Calculations on Bi6FeTi4O18 (Fmm2) with r2SCAN+U shifted to the HSE06 gap yield a na(589 nm) of 2.58, an index of refraction for b-polarized light (589 nm) of 2.58 and a RI at 589 nm (along c) of 2.46.
Calculations on amorphous In47Zn30Ga23 oxide with r2SCAN+rVV10 (remark: a learned potential made the glass; this method failed its lab check; its conductivities tend to be low) yield an Allen-Feldman thermal conductivity at 300 K of 0.781 W/(m K) and a thermal diffusivity D at T = 300 K of 0.303 mm²/s.
Calculations on the silica(100) [P4_12_12]/cubic SnF3(110) heterojunction with r2SCAN+rVV10 with HSE06 band edges yield a hole barrier from SiO2 into SnF3 of -1.63 eV and an electron barrier from SnF3 into SiO2 of 1.95 eV.
Calculations on PbGaF5 (C2/c) with PBEsol yield an average distance from the Pb site to its 4 nearest neighbors of 2.423 angstrom.
Calculations on InAgSc (P6_3/mmc, #194) with r2SCAN yield a nearest-neighbour bond length d(Ag–In) of 2.74 angstrom and a nearest-neighbour bond length d(Sc–Ag) of 3.17 angstrom.
With r2SCAN+rVV10, we obtain for WMgSe4 (C2/c, #15) a lowest zone-center optical phonon frequency (negative if imaginary) of -36.55 cm-1.
Calculations on V4TaHf (F-43m, #216) with r2SCAN yield a DOS at the Fermi level (SOC included) of 1.59 per eV per atom and a cohesive energy Ec including the spin-orbit interaction of 5.37 eV per atom.
With r2SCAN+rVV10, we obtain for an ordered Mg0.25Cd0.75Se(210) slab (P-43m, #215) (top layer Cd (out of MgCd), then half a plane of Se, half a plane of Cd and 2 Se, from the bulk band edges) a surface IP of 5.9 eV.
Calculations on a neutral In vacancy in Bi3InS6 (P21/m) with r2SCAN+rVV10 yield a ΔM_tot per vacancy of 1 Bohr magnetons.
Calculations on CrSiF6 (P-1, #2) with r2SCAN+U yield an avg. spin mag. moment per Cr (own + induced) of 4 Bohr magnetons.
With HSE06, we obtain for SnPtS (P2_13, #198) a calculated minimum direct band gap of 1.48 eV, a calculated band gap including spin-orbit coupling of 1.11 eV and a calculated SOC-corrected minimum direct gap of 1.43 eV.
With r2SCAN, we obtain for LaNiRhGaAs (P4/nmm) a density of states at the Fermi level of 0.80 per eV per atom.
Calculations on Ag2SiTeO6 (R3, #146) with HSE06 yield a calculated Eg^dir of 2.449 eV and a hole effective mass (harmonic mean over directions) of 1.493 mₑ.
With r2SCAN, we obtain for Ir3NiB3 (R-3, #148) a ⟨q_Bader⟩(Ni) of 0.28 e, a ⟨q_Bader⟩(Ir) of -0.32 e and a ⟨q_Bader⟩(B) of 0.23 e.
With r2SCAN+U, we obtain for 1T-MnLi2O2 a bulk modulus B of 115 GPa.
With r2SCAN+rVV10, we obtain for La4Se2Cl3 (P-3m1, #164) a formation energy of -2.3 eV per atom.
With r2SCAN, we obtain for ordered Mo0.75W0.25N (P-6m2, #187) (-0.8% [11-20] uniaxial strain) a lowest zone-center optical phonon frequency (negative if imaginary) of 114.8 cm-1.
Calculations on CoV8 (I4/mmm, #139) with r2SCAN yield an atomic volume of 13 A^3/atom.
With r2SCAN, we obtain for Pd2NpSi2 (I4/mmm, #139) an atomic volume of 17 A^3/atom.
Calculations on ScAgCaTe3 (P2_1/m, #11) with r2SCAN+rVV10 yield a zz component of the Sc electric-field-gradient tensor in its principal axis system of 0.77 ×10²¹ V/m², an electric field gradient asymmetry η at the scandium nucleus of 0.98, a magnitude of the Sc quadrupole coupling constant of 4.09 MHz and a highest Sc NQR frequency of 0.785 MHz.
Calculations on IrBaRa2O6 (C2/m, #12) with r2SCAN yield an O2 release energy of 4.14 eV per molecule and a first-step weight loss due to O2 release of 4.6 %.
Calculations on V8Ta3Ti (P3m1, #156) with r2SCAN yield a number of electrons in occupied 3d states per Ti atom of 2.8, an occupied Ti 3d band centre relative to EF of -0.91 eV, a number of electrons in occupied 5d states per Ta atom of 4.1, an occupied Ta 5d band centre relative to EF of -1.46 eV, a number of electrons in occupied 3d states per V atom of 4.0 and an occupied V 3d band centre relative to EF of -1.22 eV.
Calculations on Mg3Sc2 (R-3m, #166) with r2SCAN yield a reflectivity at 450 nm of 65 %, a reflectivity at 550 nm of 69 %, a reflectivity at 633 nm of 71 % and a reflectivity at 650 nm of 71 %.
With HSE06, we obtain for Gd6RuCl10 (P-1) a calculated energy gap of 0.7 eV.